{"compound": "SnPtGe", "space_group": "F-43m", "method": "PBEsol", "softest optical mode frequency at q = 0 (negative if unstable) [1/cm]": 139.0, "mean linear expansion coefficient α at 300 K [10⁻⁶/K]": 11.61, "thermodynamic Grüneisen parameter γth at 300 K": 2.047, "constant-pressure heat capacity at 300 K [J/(mol K)]": 74.85, "entropy at 298.15 K [J/(mol K)]": 124.62}
{"compound": "Ag3CuI4", "space_group": "I-42m", "method": "r²SCAN+rVV10", "constant-volume heat capacity at 50 K [J/(mol K)]": 124.0, "constant-volume heat capacity at 100 K [J/(mol K)]": 172.8, "constant-volume heat capacity at 200 K [J/(mol K)]": 192.0, "constant-volume heat capacity at 298 K [J/(mol K)]": 196.0, "constant-volume heat capacity at 600 K [J/(mol K)]": 198.4, "constant-volume heat capacity at 1000 K [J/(mol K)]": 199.2}